Formula, Space group, Functional, Heat capacity at constant pressure at 300 K by PBEsol [J/(mol K)]
Zr3B4, "Immm, No. 71", "PBEsol, quasi-harmonic to first order, at constant pressure, with the electrons' part, if any", 129.5
Yb2Ag7, "Cmcm, No. 63", "PBEsol, quasi-harmonic to first order, at constant pressure, with the electrons' part, if any", 232.2